DFT results

## caesium magnesium chloride (CsMgCl3) [P6_3/mmc, hexagonal]
r2SCAN+rVV10 results
constant-volume heat capacity (Cv, 50 K): 45.5 J/(mol K)
constant-volume heat capacity (Cv, 100 K): 82.5 J/(mol K)
constant-volume heat capacity (Cv, 200 K): 109.5 J/(mol K)
constant-volume heat capacity (Cv, 298 K): 117.5 J/(mol K)
constant-volume heat capacity (Cv, 600 K): 123.0 J/(mol K)
constant-volume heat capacity (Cv, 1000 K): 124.0 J/(mol K)

## GeAs4Se8 [F-43m]
r2SCAN+rVV10 results
constant-volume heat capacity (Cv, 50 K): 134 J/(mol K)
constant-volume heat capacity (Cv, 100 K): 237 J/(mol K)
constant-volume heat capacity (Cv, 200 K): 296 J/(mol K)
constant-volume heat capacity (Cv, 298 K): 311 J/(mol K)
constant-volume heat capacity (Cv, 600 K): 321 J/(mol K)
constant-volume heat capacity (Cv, 1000 K): 322 J/(mol K)

## palladium(II) disulfate (PdS2O7) [P2_1/c, monoclinic]
DFT-r2SCAN results
constant-volume heat capacity (Cv, 50 K): 34 J/(mol K)
constant-volume heat capacity (Cv, 100 K): 74 J/(mol K)
constant-volume heat capacity (Cv, 200 K): 127 J/(mol K)
constant-volume heat capacity (Cv, 298 K): 161 J/(mol K)
constant-volume heat capacity (Cv, 600 K): 212 J/(mol K)
constant-volume heat capacity (Cv, 1000 K): 234 J/(mol K)

## Cu5O2(AsO4)2 [P-1, triclinic]
DFT-r2SCAN results
constant-volume heat capacity (Cv, 50 K): 61 J/(mol K)
constant-volume heat capacity (Cv, 100 K): 146 J/(mol K)
constant-volume heat capacity (Cv, 200 K): 260 J/(mol K)
constant-volume heat capacity (Cv, 298 K): 321 J/(mol K)
constant-volume heat capacity (Cv, 600 K): 389 J/(mol K)
constant-volume heat capacity (Cv, 1000 K): 411 J/(mol K)

## Ta2Ni3S8 [Pbam, orthorhombic]
DFT-r2SCAN results
constant-volume heat capacity (Cv, 50 K): 48 J/(mol K)
constant-volume heat capacity (Cv, 100 K): 133 J/(mol K)
constant-volume heat capacity (Cv, 200 K): 242 J/(mol K)
constant-volume heat capacity (Cv, 298 K): 282 J/(mol K)
constant-volume heat capacity (Cv, 600 K): 313 J/(mol K)
constant-volume heat capacity (Cv, 1000 K): 320 J/(mol K)

## BaZnSn [P63/mmc]
DFT-r2SCAN results
constant-volume heat capacity (Cv, 50 K): 41.7 J/(mol K)
constant-volume heat capacity (Cv, 100 K): 62.4 J/(mol K)
constant-volume heat capacity (Cv, 200 K): 71.4 J/(mol K)
constant-volume heat capacity (Cv, 298 K): 73.2 J/(mol K)
constant-volume heat capacity (Cv, 600 K): 74.4 J/(mol K)
constant-volume heat capacity (Cv, 1000 K): 74.7 J/(mol K)

## Rb2S5 [P212121]
r2SCAN+rVV10 results
constant-volume heat capacity (Cv, 50 K): 73.5 J/(mol K)
constant-volume heat capacity (Cv, 100 K): 114.1 J/(mol K)
constant-volume heat capacity (Cv, 200 K): 147.0 J/(mol K)
constant-volume heat capacity (Cv, 298 K): 159.6 J/(mol K)
constant-volume heat capacity (Cv, 600 K): 170.1 J/(mol K)
constant-volume heat capacity (Cv, 1000 K): 172.9 J/(mol K)

## BaPdRhO6 [P312]
DFT-r2SCAN results
constant-volume heat capacity (Cv, 50 K): 35.1 J/(mol K)
constant-volume heat capacity (Cv, 100 K): 73.8 J/(mol K)
constant-volume heat capacity (Cv, 200 K): 135.9 J/(mol K)
constant-volume heat capacity (Cv, 298 K): 171.9 J/(mol K)
constant-volume heat capacity (Cv, 600 K): 208.8 J/(mol K)
constant-volume heat capacity (Cv, 1000 K): 218.7 J/(mol K)

## Cs2SeBr4Cl2 [I4/mmm]
r2SCAN+rVV10 results
constant-volume heat capacity (Cv, 50 K): 122.4 J/(mol K)
constant-volume heat capacity (Cv, 100 K): 180.9 J/(mol K)
constant-volume heat capacity (Cv, 200 K): 210.6 J/(mol K)
constant-volume heat capacity (Cv, 298 K): 217.8 J/(mol K)
constant-volume heat capacity (Cv, 600 K): 223.2 J/(mol K)
constant-volume heat capacity (Cv, 1000 K): 224.1 J/(mol K)

## NbSeI [R3m, rhombohedral]
r2SCAN+rVV10 results
constant-volume heat capacity (Cv, 50 K): 26.1 J/(mol K)
constant-volume heat capacity (Cv, 100 K): 50.4 J/(mol K)
constant-volume heat capacity (Cv, 200 K): 66.6 J/(mol K)
constant-volume heat capacity (Cv, 298 K): 70.8 J/(mol K)
constant-volume heat capacity (Cv, 600 K): 73.8 J/(mol K)
constant-volume heat capacity (Cv, 1000 K): 74.4 J/(mol K)

## MgRu2O6 [P-31m, trigonal]
DFT-r2SCAN results
constant-volume heat capacity (Cv, 50 K): 19.8 J/(mol K)
constant-volume heat capacity (Cv, 100 K): 60.3 J/(mol K)
constant-volume heat capacity (Cv, 200 K): 128.7 J/(mol K)
constant-volume heat capacity (Cv, 298 K): 167.4 J/(mol K)
constant-volume heat capacity (Cv, 600 K): 207.0 J/(mol K)
constant-volume heat capacity (Cv, 1000 K): 217.8 J/(mol K)

## CaLaO(BO3) [Pnma]
DFT-r2SCAN results
constant-volume heat capacity (Cv, 50 K): 21.7 J/(mol K)
constant-volume heat capacity (Cv, 100 K): 59.5 J/(mol K)
constant-volume heat capacity (Cv, 200 K): 102.9 J/(mol K)
constant-volume heat capacity (Cv, 298 K): 125.3 J/(mol K)
constant-volume heat capacity (Cv, 600 K): 155.4 J/(mol K)
constant-volume heat capacity (Cv, 1000 K): 166.6 J/(mol K)

## Ag2Ta4O11 [R-3c, rhombohedral]
DFT-r2SCAN results
constant-volume heat capacity (Cv, 50 K): 83 J/(mol K)
constant-volume heat capacity (Cv, 100 K): 163 J/(mol K)
constant-volume heat capacity (Cv, 200 K): 272 J/(mol K)
constant-volume heat capacity (Cv, 298 K): 330 J/(mol K)
constant-volume heat capacity (Cv, 600 K): 393 J/(mol K)
constant-volume heat capacity (Cv, 1000 K): 411 J/(mol K)

## BaVO3 [P1, triclinic]
r2SCAN+U results
constant-volume heat capacity (Cv, 50 K): 18.0 J/(mol K)
constant-volume heat capacity (Cv, 100 K): 45.0 J/(mol K)
constant-volume heat capacity (Cv, 200 K): 82.0 J/(mol K)
constant-volume heat capacity (Cv, 298 K): 100.0 J/(mol K)
constant-volume heat capacity (Cv, 600 K): 117.5 J/(mol K)
constant-volume heat capacity (Cv, 1000 K): 122.0 J/(mol K)

## Sr2PdSn2O8 [C2/m]
DFT-r2SCAN results
constant-volume heat capacity (Cv, 50 K): 40 J/(mol K)
constant-volume heat capacity (Cv, 100 K): 104 J/(mol K)
constant-volume heat capacity (Cv, 200 K): 199 J/(mol K)
constant-volume heat capacity (Cv, 298 K): 251 J/(mol K)
constant-volume heat capacity (Cv, 600 K): 302 J/(mol K)
constant-volume heat capacity (Cv, 1000 K): 316 J/(mol K)

## LiBrO4·3H2O [P63mc]
r2SCAN+rVV10 results
constant-volume heat capacity (Cv, 50 K): 40 J/(mol K)
constant-volume heat capacity (Cv, 100 K): 96 J/(mol K)
constant-volume heat capacity (Cv, 200 K): 174 J/(mol K)
constant-volume heat capacity (Cv, 298 K): 220 J/(mol K)
constant-volume heat capacity (Cv, 600 K): 280 J/(mol K)
constant-volume heat capacity (Cv, 1000 K): 312 J/(mol K)

## La4Ge3 [I-43d, cubic]
DFT-r2SCAN results
constant-volume heat capacity (Cv, 50 K): 88.2 J/(mol K)
constant-volume heat capacity (Cv, 100 K): 142.1 J/(mol K)
constant-volume heat capacity (Cv, 200 K): 165.2 J/(mol K)
constant-volume heat capacity (Cv, 298 K): 170.1 J/(mol K)
constant-volume heat capacity (Cv, 600 K): 173.6 J/(mol K)
constant-volume heat capacity (Cv, 1000 K): 174.3 J/(mol K)

## molybdenum(III) iodide (MoI3) [P6_3/mcm, hexagonal]
r2SCAN+U+rVV10 results
constant-volume heat capacity (Cv, 50 K): 53.2 J/(mol K)
constant-volume heat capacity (Cv, 100 K): 80.4 J/(mol K)
constant-volume heat capacity (Cv, 200 K): 94.0 J/(mol K)
constant-volume heat capacity (Cv, 298 K): 97.2 J/(mol K)
constant-volume heat capacity (Cv, 600 K): 99.2 J/(mol K)
constant-volume heat capacity (Cv, 1000 K): 99.6 J/(mol K)

## Ba2YFeO5 [P2_1/c, monoclinic]
r2SCAN+U results
constant-volume heat capacity (Cv, 50 K): 47.7 J/(mol K)
constant-volume heat capacity (Cv, 100 K): 104.4 J/(mol K)
constant-volume heat capacity (Cv, 200 K): 163.8 J/(mol K)
constant-volume heat capacity (Cv, 298 K): 189.0 J/(mol K)
constant-volume heat capacity (Cv, 600 K): 214.2 J/(mol K)
constant-volume heat capacity (Cv, 1000 K): 220.5 J/(mol K)

## NdVO3 [P-1, triclinic]
r2SCAN+U results
constant-volume heat capacity (Cv, 50 K): 14.0 J/(mol K)
constant-volume heat capacity (Cv, 100 K): 38.5 J/(mol K)
constant-volume heat capacity (Cv, 200 K): 78.0 J/(mol K)
constant-volume heat capacity (Cv, 298 K): 98.0 J/(mol K)
constant-volume heat capacity (Cv, 600 K): 117.0 J/(mol K)
constant-volume heat capacity (Cv, 1000 K): 121.5 J/(mol K)

## RbAlSiO4 [Pna2_1, orthorhombic]
DFT-r2SCAN results
constant-volume heat capacity (Cv, 50 K): 30.8 J/(mol K)
constant-volume heat capacity (Cv, 100 K): 56.7 J/(mol K)
constant-volume heat capacity (Cv, 200 K): 94.5 J/(mol K)
constant-volume heat capacity (Cv, 298 K): 118.3 J/(mol K)
constant-volume heat capacity (Cv, 600 K): 152.6 J/(mol K)
constant-volume heat capacity (Cv, 1000 K): 165.9 J/(mol K)

## Nd2MgSnO6 [P2_1/c, monoclinic]
DFT-r2SCAN results
constant-volume heat capacity (Cv, 50 K): 30 J/(mol K)
constant-volume heat capacity (Cv, 100 K): 81 J/(mol K)
constant-volume heat capacity (Cv, 200 K): 158 J/(mol K)
constant-volume heat capacity (Cv, 298 K): 197 J/(mol K)
constant-volume heat capacity (Cv, 600 K): 234 J/(mol K)
constant-volume heat capacity (Cv, 1000 K): 244 J/(mol K)

## Ba2CoGe2O7 [P-42_1m, tetragonal]
r2SCAN+U results
constant-volume heat capacity (Cv, 50 K): 58 J/(mol K)
constant-volume heat capacity (Cv, 100 K): 122 J/(mol K)
constant-volume heat capacity (Cv, 200 K): 196 J/(mol K)
constant-volume heat capacity (Cv, 298 K): 234 J/(mol K)
constant-volume heat capacity (Cv, 600 K): 278 J/(mol K)
constant-volume heat capacity (Cv, 1000 K): 292 J/(mol K)

## Na2MgCl4 [Pbam, orthorhombic]
DFT-r2SCAN results
constant-volume heat capacity (Cv, 50 K): 49.7 J/(mol K)
constant-volume heat capacity (Cv, 100 K): 112.0 J/(mol K)
constant-volume heat capacity (Cv, 200 K): 154.0 J/(mol K)
constant-volume heat capacity (Cv, 298 K): 164.5 J/(mol K)
constant-volume heat capacity (Cv, 600 K): 172.2 J/(mol K)
constant-volume heat capacity (Cv, 1000 K): 173.6 J/(mol K)